DFT results

| Crystal | Symmetry | Method | Result |
|---|---|---|---|
| RuRhZnSn | No. 216 | GGA-PBEsol | conventional cell volume 235.0 Å³; number of atoms in the cell 16 |
| hexagonal WO3 | No. 191 | WC | unit cell volume 181.3 Å³; number of atoms in the cell 12; volume per atom 15.11 Å³ |
| SrOs4B4 | P42/n | r²SCAN | unit cell volume (18 atoms) 231.8 Å³; volume per atom 12.88 Å³ |
| GeVO2 | R-3m | r²SCAN | cell volume (hexagonal axes, 12 atoms) 142.7 Å³; volume per atom 11.89 Å³ |